{"compound": "Cs2GdErTe4", "space_group": "P-3m1, no. 164", "method": "r2SCAN+rVV10 shifted to the HSE06 gap", "remark": "4f levels left out", "calculated onset–gap separation (E_onset − E_gap) [eV]": 0.56, "direct absorption onset at α = 10 μm⁻¹ [eV]": 2.80, "α_dir(589 nm) [per μm]": 0.28, "photovoltaic efficiency limit of a 0.5 μm film from direct optical transitions [%]": 12.7}
{"compound": "LuNiO3", "space_group": "P21/c, no. 14", "system": "(010) slab, terminated by 2 O over Lu, from the bulk band edges", "method": "r2SCAN", "surface electron affinity χ [eV]": 5.5}
{"compound": "Mg2(BO3)F", "space_group": "Pnma, no. 62", "method": "r2SCAN", "slope of E_g(T) at room temperature from lattice expansion alone [meV/K]": -0.16, "band gap shift due to zero-point lattice expansion [meV]": -67, "thermal expansion (TE) correction to the static-lattice bandgap at room temperature [meV]": -90}
{"compound": "SrAuGa", "space_group": "P-6m2, no. 187", "method": "r2SCAN", "maximum ρλ over the transport axes [×10⁻¹⁶ Ω m²]": 12.9}
{"compound": "BaCaMnSe3", "space_group": "Cmcm, no. 63", "method": "r2SCAN+rVV10 and HSE06", "position of the strongest infrared absorption band [cm^-1]": 176, "integrated molar absorption coefficient of the strongest IR band [km/mol]": 315, "IR intensity summed over all modes [km/mol]": 1182, "highest polar longitudinal optical phonon frequency [cm^-1]": 265}
{"compound": "La2PdPtZn4", "space_group": "Amm2, no. 38", "system": "(100) slab, terminated by Zn over LaPt", "method": "r2SCAN", "work function Φ [eV]": 3.9}
{"compound": "HfSn2F8", "space_group": "C2/m, no. 12", "system": "electrons", "method": "HSE06 + spin-orbit coupling", "thermoelectric power at 900 K and a carrier density of 1e+18 cm⁻³ [uV/K]": -745, "thermoelectric power at 900 K and a carrier density of 1e+19 cm⁻³ [uV/K]": -547, "thermoelectric power at 900 K and a carrier density of 1e+20 cm⁻³ [uV/K]": -348, "thermoelectric power at 900 K and a carrier density of 1e+21 cm⁻³ [uV/K]": -150}
{"compound": "PdGeS", "space_group": "Pca21, no. 29", "system": "at 300 K", "method": "r2SCAN", "cubic anharmonic force as a percentage of the harmonic force at classical thermal displacements": 15, "% of heat-carrying phonon scattering from 4ph processes": 3, "100 × κ_C/(κ_P + κ_C)": 0.00}
{"compound": "RaTi(BO3)2", "space_group": "R-3m, no. 166", "method": "r2SCAN", "electric field gradient V_zz at Ra [×10²¹ V/m²]": 16.7, "asymmetry parameter of the electric field gradient at Ra": 0.00, "electric field gradient V_zz at Ti [×10²¹ V/m²]": 1.16, "asymmetry parameter of the electric field gradient at Ti": 0.00, "modulus of the titanium nuclear quadrupole coupling e²Qq/h [MHz]": 6.91, "max. NQR freq. (Ti) [MHz]": 1.48}
{"compound": "YPd", "space_group": "Pnma, no. 62", "method": "r2SCAN", "average volume of yttrium atoms by Bader partitioning [Å³]": 16.3, "average volume of palladium atoms by Bader partitioning [Å³]": 28.2}
{"compound": "Cs2AgCl2F2", "space_group": "Cmce, no. 64", "method": "r2SCAN+rVV10", "formation energy from the elements [eV atom⁻¹]": -2.0}
{"compound": "Rb2KHoF6", "space_group": "P21/c", "method": "r2SCAN", "shortest Ho–F bond length [Å]": 2.16, "shortest K–F bond length [Å]": 2.59, "shortest Rb–F bond length [Å]": 2.80}